Computed values

With r²SCAN, we obtain for a (001) slab of MnGaSe3 [Pnma] (Se-terminated, with Se and Mn beneath) an outward shift δz of outer Se atoms with respect to mid-slab of 0.14 Å. With r²SCAN, we obtain for CuZnGaSe3 [Cm] an average electron effective mass of 0.10 m_e. Calculations on NaCr5Se8 [C2/m] with r²SCAN yield an elastic modulus c46 of 7.9 GPa. With GGA-PBEsol, we obtain for Ti2VCN2 [Immm] a volumetric mass density of 5.64 g cm⁻³, a signed distance to the hull of all other phases (positive above) of 86 meV/atom and an electronic density of states at the Fermi level N(EF) of 0.46 per eV per atom.